Simulation summary

We ran PBEsol+DMFT on tetragonal CaNRhSi (space group P4/nmm) and found that its electronic specific heat coefficient is 0.832 mJ/(mol K²). We ran PBEsol+DMFT on tetragonal In₂Rh (space group P4/mmm) and found that its electronic specific heat coefficient is 3.564 mJ/(mol K²). We ran PBEsol+DMFT on Co2PtNi (space group Amm2) (-3% biaxial strain in the (100) plane) and found that its electronic specific heat coefficient is 63.44 mJ/(mol K²). When tetragonal CoOsSn₄ (space group I422) is calculated with PBEsol+DMFT, the electronic specific heat coefficient is 9.294 mJ/(mol K²). We ran PBEsol+DMFT on trigonal O₆Ru₂Sr (space group P3̄1m) ((101̄0)-plane biaxial strain: +1.6%) and found that its electronic specific heat coefficient is 10.143 mJ/(mol K²). We ran PBEsol+DMFT on rhombohedral Ga₂Ti₃ (space group R3̄m) and found that its electronic specific heat coefficient is 20.105 mJ/(mol K²). We ran PBEsol+DMFT on monoclinic CrN₆Ta₂W₃ (space group C2/m) and found that its electronic specific heat coefficient is 13.91 mJ/(mol K²). When tetragonal CoFeHfSi (space group P4₂22) is calculated with PBEsol+DMFT, the electronic specific heat coefficient is 13.840 mJ/(mol K²). When trigonal Pt₃S₄Se₆V₂ (space group P3m1) ((0001)-plane biaxial strain: -1.5%) is calculated with PBEsol+DMFT, the electronic specific heat coefficient is 85.25 mJ/(mol K²). When Ti2CoP (space group Amm2) is calculated with PBEsol+DMFT, the electronic specific heat coefficient is 15.636 mJ/(mol K²). When Hf2V2N3 (space group Imm2) is calculated with PBEsol+DMFT, the electronic specific heat coefficient is 18.886 mJ/(mol K²). When the tetragonal Fe₂LuSi₂ (100) surface (space group I4/mmm) (t_film = 7.7 Å) is calculated with PBEsol+DMFT, the electronic specific heat coefficient is 41.095 mJ/(mol K²). When hexagonal Mo₆P₄Zr (space group P6̄m2) (in the unit cell of ZrFe₆P₄) is calculated with PBEsol+DMFT, the electronic specific heat coefficient is 19.84 mJ/(mol K²). When VTaSiC3 (space group P3m1) (-1% uniaxial strain along [1-100]) is calculated with PBEsol+DMFT, the electronic specific heat coefficient is 8.460 mJ/(mol K²). We ran PBEsol+DMFT on TiRh4Zn2Ga (space group P4/mmm) and found that its electronic specific heat coefficient is 4.448 mJ/(mol K²). We ran PBEsol+DMFT on TaNb3Mn2 (space group Fmm2) and found that its electronic specific heat coefficient is 28.440 mJ/(mol K²). We ran PBEsol+DMFT on a (100) film of CoIr₃ (about 8 Å thick, with rhodium in place of the outermost cobalt) and found that its electronic specific heat coefficient is 23.476 mJ/(mol K²). When tetragonal Cr₂Ge₂Sc (space group I4/mmm) is calculated with PBEsol+DMFT, the electronic specific heat coefficient is 48.840 mJ/(mol K²). When rhombohedral AgCo₃TaTi (space group R3m) is calculated with PBEsol+DMFT, the electronic specific heat coefficient is 51.516 mJ/(mol K²). We ran PBEsol+DMFT on monoclinic S₄Se₂VZr₂ (space group C2/m) and found that its electronic specific heat coefficient is 45.216 mJ/(mol K²). When rhombohedral GePd₅ (space group R32) (in the unit cell of Pd₅Sn) is calculated with PBEsol+DMFT, the electronic specific heat coefficient is 7.386 mJ/(mol K²). We ran PBEsol+DMFT on the cubic Co₃Ni (111) surface (space group Pm3̄m) (t_film = 8.0 Å) and found that its electronic specific heat coefficient is 94.40 mJ/(mol K²). We ran PBEsol+DMFT on tetragonal MoTa₄V (space group I4/mmm) and found that its electronic specific heat coefficient is 20.892 mJ/(mol K²). When monoclinic CNTa₂V₂ (space group Pm) is calculated with PBEsol+DMFT, the electronic specific heat coefficient is 9.612 mJ/(mol K²).